First-principles data

Q: What does r2SCAN give for MgIr3Ga2 [#123]?
A: The E_hull is 16 meV per atom, the cohesive energy (E_coh) is 5.30 eV/atom, the density of states at the Fermi energy is 0.16 per eV per atom, the bare Sommerfeld coefficient is 2.34 mJ/(mol K²), the ρ is 14.57 g/cm^3 and the spin-orbit-corrected formation energy per atom is -0.484 eV/atom.

Q: What does r2SCAN give for Nd2O2Se [#164]?
A: The heat capacity at 50 K and constant volume is 27.0 J/(mol K), the heat capacity at 100 K and constant volume is 61.5 J/(mol K), the heat capacity at 200 K and constant volume is 96.0 J/(mol K), the heat capacity at 298 K and constant volume is 109.5 J/(mol K), the heat capacity at 600 K and constant volume is 120.5 J/(mol K) and the heat capacity at 1000 K and constant volume is 123.0 J/(mol K).

Q: What does r2SCAN give for Y2AgIn3 [#25]?
A: The E_hull is 30 meV per atom, the cohesive energy (E_coh) is 3.59 eV/atom, the density of states at the Fermi energy is 0.54 per eV per atom, the bare Sommerfeld coefficient is 7.68 mJ/(mol K²) and the ρ is 7.15 g/cm^3.

Task: estimate the r2SCAN result for HfTa2C3 [#71].
Answer: E_hull 4 meV per atom, cohesive energy (E_coh) 8.37 eV/atom, density of states at the Fermi energy 0.26 per eV per atom, bare Sommerfeld coefficient 3.66 mJ/(mol K²), ρ 13.87 g/cm^3 and spin-orbit-corrected formation energy per atom -0.841 eV/atom

Q: What does r2SCAN+rVV10 give for Mn2TiTe6 [#12]?
A: The lattice vibrational entropy at 50 K is 68.4 J/(mol K), the lattice vibrational entropy at 100 K is 164.7 J/(mol K), the lattice vibrational entropy at 200 K is 297.0 J/(mol K), the lattice vibrational entropy at 298 K is 382.5 J/(mol K), the lattice vibrational entropy at 600 K is 536.4 J/(mol K) and the lattice vibrational entropy at 1000 K is 649.8 J/(mol K).

Q: What does r2SCAN give for CoNiCu2 [#160]?
A: The E_hull is 64 meV per atom, the cohesive energy (E_coh) is 4.24 eV/atom, the density of states at the Fermi energy is 0.60 per eV per atom, the bare Sommerfeld coefficient is 5.64 mJ/(mol K²) and the ρ is 9.18 g/cm^3.

Q: What does PBEsol+DMFT give for TaV2C2 [#71]?
A: The coefficient of the T-linear term in the electronic heat capacity is 6.560 mJ/(mol K²).

Q: What does PBEsol+DMFT give for TaTi3CN3 [P4mm]?
A: The coefficient of the T-linear term in the electronic heat capacity is 8.528 mJ/(mol K²).

Q: What does PBEsol+DMFT give for ZrRuRhGa [#216]?
A: The coefficient of the T-linear term in the electronic heat capacity is 0.812 mJ/(mol K²).

Q: What does r2SCAN give for Ti2Ir2GaAl [#187]?
A: The E_hull is 105 meV per atom, the cohesive energy (E_coh) is 5.82 eV/atom, the density of states at the Fermi energy is 0.40 per eV per atom, the bare Sommerfeld coefficient is 5.70 mJ/(mol K²), the ρ is 10.8 g/cm^3 and the spin-orbit-corrected formation energy per atom is -0.802 eV/atom.

Task: estimate the r2SCAN result for Hf4Ir3Zn [#139].
Answer: E_hull 64 meV per atom, cohesive energy (E_coh) 6.85 eV/atom, density of states at the Fermi energy 0.43 per eV per atom, bare Sommerfeld coefficient 8.16 mJ/(mol K²), ρ 15.77 g/cm^3 and spin-orbit-corrected formation energy per atom -0.816 eV/atom

Q: What does a learned potential, harmonic, at constant volume, without any electrons' part, on a structure that the potential relaxed and DFT didn't give for Na6Fe3P4O16 [#14]?
A: The MLIP harmonic CV(298 K) is 510 J/(mol K).

Task: estimate the r2SCAN+rVV10 result for CaIn4SnS8 [#160].
Answer: E_hull 105 meV per atom, cohesive energy (E_coh) 3.80 eV/atom, density of states at the Fermi energy 0.22 per eV per atom, bare Sommerfeld coefficient 7.4 mJ/(mol K²), ρ 4.20 g/cm^3 and spin-orbit-corrected formation energy per atom -0.874 eV/atom

Task: estimate the r2SCAN result for YMgRh [#62].
Answer: E_hull 0.0 meV per atom, cohesive energy (E_coh) 4.42 eV/atom, density of states at the Fermi energy 0.49 per eV per atom, bare Sommerfeld coefficient 3.48 mJ/(mol K²) and ρ 5.82 g/cm^3

Q: What does r2SCAN give for Sc2Zr [#63]?
A: The E_hull is 23 meV per atom, the cohesive energy (E_coh) is 4.57 eV/atom, the density of states at the Fermi energy is 1.24 per eV per atom, the bare Sommerfeld coefficient is 8.79 mJ/(mol K²) and the ρ is 4.15 g/cm^3.

Task: estimate the r2SCAN result for BaNb4O6 [#123].
Answer: heat capacity at 50 K and constant volume 31 J/(mol K), heat capacity at 100 K and constant volume 92 J/(mol K), heat capacity at 200 K and constant volume 179 J/(mol K), heat capacity at 298 K and constant volume 220 J/(mol K), heat capacity at 600 K and constant volume 258 J/(mol K) and heat capacity at 1000 K and constant volume 268 J/(mol K)

Task: estimate the r2SCAN result for Pt6Cu5In [#10].
Answer: E_hull 19 meV per atom, cohesive energy (E_coh) 4.91 eV/atom, density of states at the Fermi energy 0.41 per eV per atom, bare Sommerfeld coefficient 11.6 mJ/(mol K²), ρ 15.71 g/cm^3 and spin-orbit-corrected formation energy per atom -0.228 eV/atom

Task: estimate the PBEsol+DMFT result for CoPtSi [P4/nmm] (-0.75% uniaxial strain along [001]).
Answer: coefficient of the T-linear term in the electronic heat capacity 7.347 mJ/(mol K²)

Task: estimate the r2SCAN result for Na4MgSi2Se6 [C2].
Answer: lattice vibrational entropy at 50 K 55 J/(mol K), lattice vibrational entropy at 100 K 166 J/(mol K), lattice vibrational entropy at 200 K 337 J/(mol K), lattice vibrational entropy at 298 K 452 J/(mol K), lattice vibrational entropy at 600 K 671 J/(mol K) and lattice vibrational entropy at 1000 K 833 J/(mol K)

Q: What does r2SCAN+U give for Ni2PaO6 [#12]?
A: The E_hull is 127 meV per atom, the density of states at the Fermi energy is 0.08 per eV per atom, the bare Sommerfeld coefficient is 1.80 mJ/(mol K²), the ρ is 7.20 g/cm^3 and the spin-orbit-corrected formation energy per atom is -1.979 eV/atom.

Task: estimate the r2SCAN result for Rh6In2Sn3B2 [#189].
Answer: E_hull 13 meV per atom, cohesive energy (E_coh) 5.05 eV/atom, density of states at the Fermi energy 0.29 per eV per atom, bare Sommerfeld coefficient 9.0 mJ/(mol K²), ρ 9.64 g/cm^3 and spin-orbit-corrected formation energy per atom -0.465 eV/atom

Q: What does a learned potential, harmonic, at constant volume, without any electrons' part, on a structure that the potential relaxed and DFT didn't give for Tl2Ti2O7 [#12]?
A: The MLIP harmonic CV(298 K) is 213 J/(mol K).

Q: What does r2SCAN give for Sc2RuCo [Fm-3m]?
A: The lowest q = 0 optical phonon frequency ν_opt (minus sign if imaginary) is 182.8 cm⁻¹, the mean coefficient of linear thermal expansion at T = 300 K is 8.650 ppm/K, the Grüneisen parameter at 300 K is 1.471, the isobaric heat capacity at 300 K is 94.96 J/(mol K) and the entropy (298.15 K) is 116.96 J/(mol K).

Q: What does r2SCAN give for Ba2AgIn3Al4 [#115]?
A: The E_hull is 43 meV per atom, the cohesive energy (E_coh) is 3.19 eV/atom, the density of states at the Fermi energy is 0.33 per eV per atom, the bare Sommerfeld coefficient is 7.9 mJ/(mol K²) and the ρ is 5.37 g/cm^3.

Q: What does r2SCAN+rVV10, harmonic give for Nd5AlTe4 [#87]?
A: The highest frequency in the r²SCAN phonon dispersion is 263 cm⁻¹, the vibrational entropy S_vib at 298 K (r2SCAN) is 426 J/(mol K), the phonon ω_min (r2SCAN, negative if imaginary, else 0) is 0 cm⁻¹, the square root of the one-axis MSD of tellurium atoms at 0 K calculated with the r²SCAN functional is 0.0375 Å, the average vibrational frequency of Te (r2SCAN) is 112 cm⁻¹ and the ⟨F⟩_Te (r²SCAN) is 104 N/m.

Task: estimate the r2SCAN result for TiMnSi4 [#3].
Answer: E_hull 88 meV per atom, cohesive energy (E_coh) 4.73 eV/atom, density of states at the Fermi energy 0.36 per eV per atom, bare Sommerfeld coefficient 5.10 mJ/(mol K²) and ρ 4.60 g/cm^3

Q: What does r2SCAN+U give for SrNi2TeO6 [#146]?
A: The heat capacity at 50 K and constant volume is 28 J/(mol K), the heat capacity at 100 K and constant volume is 79 J/(mol K), the heat capacity at 200 K and constant volume is 153 J/(mol K), the heat capacity at 298 K and constant volume is 192 J/(mol K), the heat capacity at 600 K and constant volume is 232 J/(mol K) and the heat capacity at 1000 K and constant volume is 243 J/(mol K).

Q: What does r2SCAN, harmonic give for Cd3InAlO6 [#160]?
A: The upper-to-lower edge frequency ratio of the lowest phonon band gap (r2SCAN, 1 if no gap) is 1.04, the r2SCAN zero-point vibrational energy is 59.1 meV per atom and the vibrational entropy S_vib at 298 K (r2SCAN) is 255 J/(mol K).

Q: What does r2SCAN give for YV2Si2 [#139]?
A: The E_hull is 37 meV per atom, the cohesive energy (E_coh) is 5.23 eV/atom, the density of states at the Fermi energy is 0.38 per eV per atom, the bare Sommerfeld coefficient is 4.45 mJ/(mol K²) and the ρ is 4.92 g/cm^3.

Task: estimate the r2SCAN result for Sc2MgAu [#123].
Answer: E_hull 66 meV per atom, cohesive energy (E_coh) 3.77 eV/atom, density of states at the Fermi energy 0.28 per eV per atom, bare Sommerfeld coefficient 2.60 mJ/(mol K²), ρ 6.35 g/cm^3 and spin-orbit-corrected formation energy per atom -0.492 eV/atom

Task: estimate the r2SCAN result for Ni3In7:Sn (7 Sn_In per 14 In sites).
Answer: ΔV/V on formation from the elements -10.2 %, heat of formation (ΔH_form) -0.140 eV/atom and signed distance to the convex hull of competing phases (negative if stable) 0.037 eV/atom

Task: estimate the r2SCAN result for K2PtCl4 [P4/mmm].
Answer: lowest q = 0 optical phonon frequency ν_opt (minus sign if imaginary) 88.81 cm⁻¹, mean coefficient of linear thermal expansion at T = 300 K 38.54 ppm/K, α⊥c(300 K) 28.86 ppm/K, linear thermal expansion coefficient parallel to the c axis at 300 K 57.90 ppm/K, Grüneisen parameter at 300 K 1.328 and isobaric heat capacity at 300 K 172.62 J/(mol K)
In the lab, K2PtCl4 (P4/mmm) shows a heat capacity of 180.2 J/(mol K) (298 K).